Computed values

BaYZn3GaO7 (No. 186) was studied in r2SCAN shifted to the HSE06 gap, where its ordinary index n_o at 589 nm (E ⊥ c) equals 1.90 and its refractive index n_c at 589 nm equals 1.91.
lithium magnesium tungsten fluoride (LiMgWF6) (No. 163) was studied in r2SCAN+U shifted to the HSE06 gap, where its ordinary index n_o at 589 nm (E ⊥ c) equals 1.56 and its refractive index n_c at 589 nm equals 1.54.
Mn15CrO32 (C2/m) was studied in r2SCAN+U shifted to the HSE06 gap, where its refractive index n_c at 589 nm equals 2.54, its refractive index n_b at 589 nm equals 2.54 and its refractive index at 589 nm normal to the bc plane equals 2.56.
Within r2SCAN+rVV10 shifted to the HSE06 gap, Sr2GeCl6 (No. 14) is found to have a refractive index n_a at 589 nm of 1.95, a refractive index along c* at a wavelength of 589 nm of 1.96 and a refractive index n_b at 589 nm of 1.98.
Within r2SCAN shifted to the HSE06 gap, BaSn2IF5 (No. 51) is found to have a refractive index n_a at 589 nm of 2.21, a refractive index n_b at 589 nm of 2.13 and a refractive index n_c at 589 nm of 1.98.
Co2MnO6 (P-1) was studied in r2SCAN+U+rVV10 shifted to the HSE06 gap, where its index of refraction at 589 nm along a principal axis tilted 35° from b equals 2.48, its refractive index at 46° from [001] at a wavelength of 589 nm equals 3.31 and its refractive index at 589 nm for light polarized at 26° to a equals 3.33.
CsPdP2O7 (No. 5) was studied in r2SCAN shifted to the HSE06 gap, where its refractive index at 5° from [001] at a wavelength of 589 nm equals 1.64, its refractive index n_b at 589 nm equals 1.94 and its refractive index n for 589 nm light polarised nearly normal to the b–c plane equals 1.96.
Within r2SCAN+rVV10 shifted to the HSE06 gap, C12H13Cl3O (P21) is found to have a refractive index at 18° from [001] at a wavelength of 589 nm of 1.66, a refractive index n_b at 589 nm of 1.78 and a refractive index at 589 nm for light polarized at 41° to a of 1.85.
Within r2SCAN+rVV10 shifted to the HSE06 gap, YAgTeSe (No. 35) is found to have a refractive index n_a at 589 nm of 3.40, a refractive index n_b at 589 nm of 3.50 and a refractive index n_c at 589 nm of 3.58.
potassium terbium molybdenum oxide (KTbMo2O8) (No. 60) was studied in r2SCAN shifted to the HSE06 gap, where its refractive index n_a at 589 nm equals 2.00, its refractive index n_b at 589 nm equals 1.99 and its refractive index n_c at 589 nm equals 1.98.
Within r2SCAN shifted to the HSE06 gap, rubidium sodium cerium oxide (Rb2Na2CeO4) (No. 12) is found to have a refractive index at 22° from [001] at a wavelength of 589 nm of 1.77, a refractive index n_b at 589 nm of 1.85 and a refractive index at 589 nm for light polarized at 62° to a of 1.92.
potassium copper niobium sulfide (K2CuNbS4) (No. 70) was studied in r2SCAN+rVV10 shifted to the HSE06 gap, where its refractive index n_a at 589 nm equals 2.58, its refractive index n_b at 589 nm equals 2.39 and its refractive index n_c at 589 nm equals 2.32.
zinc tantalum niobium oxide (ZnTaNbO6) (No. 163) was studied in r2SCAN shifted to the HSE06 gap, where its ordinary index n_o at 589 nm (E ⊥ c) equals 2.33 and its refractive index n_c at 589 nm equals 2.12.
Within r2SCAN+U shifted to the HSE06 gap, Ni3Ti3Te2O16 (No. 8) is found to have a refractive index at 24° from [001] at a wavelength of 589 nm of 2.22, a refractive index at 589 nm for light polarized at 25° to a of 2.63 and a refractive index n_b at 589 nm of 2.76.
Within r2SCAN+rVV10 shifted to the HSE06 gap, rubidium calcium indium chloride (RbCaInCl4) (No. 107) is found to have an ordinary index n_o at 589 nm (E ⊥ c) of 1.79 and a refractive index n_c at 589 nm of 1.82.
Within r2SCAN shifted to the HSE06 gap, K6LiFe24S26Cl (Pmm2) is found to have a refractive index n_a at 589 nm of 3.36, a refractive index n_b at 589 nm of 2.78 and a refractive index n_c at 589 nm of 3.23.
Within r2SCAN shifted to the HSE06 gap, TlVTeO6 (No. 149) is found to have an ordinary index n_o at 589 nm (E ⊥ c) of 2.46 and a refractive index n_c at 589 nm of 2.55.
Within r2SCAN+U+rVV10 shifted to the HSE06 gap, cesium rubidium manganese chloride (Cs3RbMn2Cl8) (No. 164) is found to have an ordinary index n_o at 589 nm (E ⊥ c) of 1.61 and a refractive index n_c at 589 nm of 1.65.
PbGeS3 (No. 14) was studied in r2SCAN+rVV10 shifted to the HSE06 gap, where its refractive index at 589 nm for light polarized at 41° to a equals 2.78, its refractive index at 25° from [001] at a wavelength of 589 nm equals 2.78 and its refractive index n_b at 589 nm equals 2.85.
Within r2SCAN+rVV10 shifted to the HSE06 gap, C12H18O5 (No. 2) is found to have a refractive index at 45° from [001] at a wavelength of 589 nm of 1.57, a refractive index at 46° from [001] at a wavelength of 589 nm of 1.66 and a refractive index at 589 nm for light polarized at 7° to a of 1.73.
Within r2SCAN shifted to the HSE06 gap+SOC, sodium lead thorium selenide (Na2Pb3ThSe6) (No. 12) is found to have a refractive index n_b at 589 nm of 3.47, a refractive index n_a at 589 nm of 3.49 and a refractive index along c* at a wavelength of 589 nm of 3.62.
Within r2SCAN shifted to the HSE06 gap+SOC, rhodium thallium tin sulfide (Rh3TlSnS2) (No. 166) is found to have an ordinary index n_o at 589 nm (E ⊥ c) of 2.60 and a refractive index n_c at 589 nm of 3.59.
Within r2SCAN shifted to the HSE06 gap, Ba7Pd(BO3)6 (No. 148) is found to have an ordinary index n_o at 589 nm (E ⊥ c) of 2.02 and a refractive index n_c at 589 nm of 2.07.
HoWO4Br (P-1) was studied in r2SCAN shifted to the HSE06 gap, where its index of refraction at 589 nm along a principal axis tilted 14° from b equals 1.94, its refractive index at 589 nm for light polarized at 19° to a equals 2.01 and its refractive index along c* at a wavelength of 589 nm equals 2.05.